DFT results

Q: What does PET-OMAD-S (machine-learned potential) give for triclinic Mg5HgS2Se2Te2 (#1)?
A: The Voigt–Reuss–Hill shear modulus is 13.53 GPa, the Young's modulus (Voigt–Reuss–Hill average) is 36.87 GPa, the Hill-averaged Poisson ratio is 0.363, the polycrystalline longitudinal sound velocity is 3.942 km s⁻¹, the transverse elastic wave velocity in the polycrystal is 1.830 km s⁻¹ and the θ_D from the mean sound velocity is 203.6 K.

Task: estimate the DFT-PBEsol result for CaPtAl3 (I4mm).
Answer: B_0 84 GPa

Q: What does DFT-r2SCAN give for a La(Ga) center in a-Ga2O3 (mean over sites, Fermi level at the valence band's top, against double hcp La and α-Ga) (remark: the same calculation in HSE06 failed its lab check; a learned potential made the glass)?
A: The defect formation energy (q = +1) is -3.78 eV and the defect formation energy (q = 0) is -3.56 eV.

Q: What does r²SCAN+rVV10 give for trigonal NaCdInCl6 (#163)?
A: The Cd 4d orbital occupancy per atom is 10, the Cd 4d-band center vs. VBM (occupied states) is -6.26 eV, the In 5s orbital occupancy per atom is 0.8, the In 5s-band center vs. VBM (occupied states) is -5.94 eV, the In 5p orbital occupancy per atom is 1.4 and the Cl 3p orbital occupancy per atom is 5.6.

Q: What does DFT-r2SCAN give for orthorhombic LiNi3 (#44)?
A: The ΔE_f is 0.01 eV/atom.

Task: estimate the HSE12s result for cubic Sr2RuAlO6 (#225) (under biaxial strain of +1.5% in the (001) plane, other dimensions fixed) (remark: not the ground state).
Answer: lowest optical phonon frequency at Γ (imaginary shown as negative) 47.25 cm⁻¹

Q: What does DFT-r2SCAN give for orthorhombic Bi3TiO7 (111) (#20) (outermost layer O, subsurface O and Bi2O)?
A: The E_vac − E_F is 6.00 eV.

Q: What does r²SCAN+rVV10 give for amorphous Si41B34Na25 oxide (remark: a learned potential made the glass)?
A: The harmonic lattice specific heat C_V at 500 K is 1.08 J/(g K) and the harmonic lattice specific heat C_V at 600 K is 1.15 J/(g K).

Task: estimate the r²SCAN+rVV10 result for orthorhombic CsYCdTe3 (#63).
Answer: vibrational contribution to the free energy at 50 K 15 meV per atom, vibrational contribution to the free energy at 100 K 7 meV per atom, vibrational contribution to the free energy at 200 K -26 meV per atom, vibrational contribution to the free energy at 298 K -70 meV per atom, vibrational contribution to the free energy at 600 K -251 meV per atom and vibrational contribution to the free energy at 1000 K -551 meV per atom

Task: estimate the DFT-r2SCAN result for monoclinic K4OsO5 (#5).
Answer: atomisation energy per atom including spin-orbit effects 4.08 eV/atom

Task: estimate the r²SCAN+rVV10 result for tetragonal Ti4RuFe3 (110) (#123) (film thickness 10.4 Å).
Answer: surface energy 3.16 J/m^2

Task: estimate the r²SCAN+rVV10 result for monoclinic PbSCl (#12).
Answer: distance between nearest sulfur atoms 2.06 Å, distance between the nearest lead and sulfur atoms 2.93 Å and distance between the nearest lead and chlorine atoms 2.95 Å

Q: What does r²SCAN+U give for monoclinic Ba5V5O14 (#5)?
A: The elastic stiffness C44 is 36.5 GPa, the elastic stiffness C55 is 41.2 GPa, the elastic stiffness C66 is 50.7 GPa, the elastic stiffness C15 is 1.0 GPa, the elastic stiffness C25 is 5.0 GPa and the elastic stiffness C35 is 2.3 GPa.

Task: estimate the DFT-r2SCAN result for Zr(Se2O5)(SeO4) (Cc).
Answer: conduction-band effective mass 2.00 m0

Task: estimate the r²SCAN+U result for rhombohedral FeScF6 (#148).
Answer: calculated direct gap E_g^dir 4.24 eV

Q: What does r²SCAN+rVV10 shifted to the HSE06 gap give for monoclinic K3Pr2AcSe6 (#12)?
A: The static refractive index n(0) is 2.25, the ion-clamped dielectric constant is 5.07, the real refractive index (589 nm) is 2.40, the zero-frequency electronic birefringence Δn(0) is 0.124, the optical birefringence at 589 nm is 0.167 and the V-number is 11.